{"compound": "potassium silver zinc sulfide KAgZnS2", "space_group": "I-4m2, no. 119", "method": "DD-r2SCANH with spin-orbit coupling", "theoretical band gap [eV]": 2.45}
{"compound": "mercury aluminum sulfide HgAl2S4", "space_group": "I-4, no. 82", "method": "DFT-PBE", "mass per unit volume [g/cc]": 3.88, "decomposition energy ΔE_d (compound minus competing phases) [meV atom⁻¹]": -26, "atomization energy per atom [eV/atom]": 3.59, "experimental value": "density 4.11 g/cm³ (tetragonal, chalcopyrite type, X-ray density)"}
{"compound": "SrSnP2Se6", "space_group": "Pc", "method": "r2SCAN+rVV10", "mass per unit volume [g/cc]": 4.69, "decomposition energy ΔE_d (compound minus competing phases) [meV atom⁻¹]": 7, "atomization energy per atom [eV/atom]": 3.59}
{"compound": "CoIr2Zn5 intermetallic", "space_group": "Pbam, no. 55", "method": "r2SCAN+rVV10", "total magnetic moment per atom [μB/atom]": 0.14}
{"compound": "Hf2GeO6", "space_group": "P-3m1, no. 164", "method": "DFT-PBEsol", "one-third of the trace of the high-frequency dielectric tensor": 5.860, "directionally averaged long-wavelength refractive index": 2.421, "optical anisotropy Δn (n_e − n_o)": -0.054}
{"compound": "cadmium zinc oxide CdZnO2", "space_group": "P3m1, no. 156", "method": "DFT-PBE", "V/N [Å^3/atom]": 14.5}
{"compound": "PtCu2", "space_group": "P-3m1", "system": "(11-20) surface, 6.7 Å film", "method": "DFT-PBE", "surface energy γ [J/m²]": 1.73}
{"compound": "NaBH4S4", "space_group": "Pc, no. 7", "method": "hybrid DFT (HSE06)", "theoretical smallest direct gap [eV]": 5.09}
{"compound": "NaLi3SiO4", "space_group": "I41/a, no. 88", "method": "DFT (r2SCAN)", "remark": "without LO-TO splitting", "highest optical phonon frequency at Γ [cm⁻¹]": 993}
{"compound": "AuAl8", "space_group": "Cmmm", "method": "DFT-PBEsol", "mean linear thermal expansion coefficient at room temperature (full QHA, PBEsol) [ppm/°C]": 19.5, "proportion of the expansion from γ > 0 modes offset by γ < 0 modes at room temperature in PBEsol [%]": 0.0, "mismatch between the PBEsol mean linear thermal expansion coefficient at room temperature and 21 × 10⁻⁶ K⁻¹ [ppm/°C]": 3.4}
{"compound": "potassium copper sulfide KCu2S2", "space_group": "Pnma, no. 62", "method": "r2SCAN+rVV10", "energy width ΔE of the transparent range above the lowest plasmon resonance [eV]": 0.37, "width of the photon-energy interval showing hyperbolic behaviour [eV]": 0.00, "C*_ab": 14, "perceptual lightness L*": 35, "a* (redness/greenness)": -13, "yellowness (b*)": -4}
{"compound": "RbOH·3H2O", "space_group": "Amm2, no. 38", "method": "r2SCAN+rVV10", "E_f [eV/atom]": -1.17}
{"compound": "rubidium potassium telluride Rb3KTe4", "space_group": "P-6m2, no. 187", "method": "hybrid DFT (HSE06)", "theoretical smallest direct gap [eV]": 1.10}
{"compound": "IrTeBr", "space_group": "P63mc, no. 186", "method": "r2SCAN+D4", "mass per unit volume [g/cc]": 8.51, "decomposition energy ΔE_d (compound minus competing phases) [meV atom⁻¹]": 38}
{"compound": "LuNi2Al", "space_group": "Fm-3m", "method": "PBEsol, Reuss's bound at 300 K", "B_R (300 K, PBEsol) [GPa]": 127}
{"compound": "LiZrIrSn intermetallic", "space_group": "P63mc, no. 186", "method": "DFT (r2SCAN)", "E_f [eV/atom]": -0.61}